Simulation summary

| formula | symmetry | case | functional | result |
|---|---|---|---|---|
| V2(OH)2BrCl | P3m1 | - | r2SCAN+U+rVV10 | splitting between the top valence band and the next same-spin band 0.01 eV |
| Cu2MgO4 | I41/amd | at 300 K | r2SCAN | κ_L,a 36 W m⁻¹ K⁻¹; κ_L along b 36 W m⁻¹ K⁻¹; c-axis lattice thermal conductivity 5.7 W m⁻¹ K⁻¹ |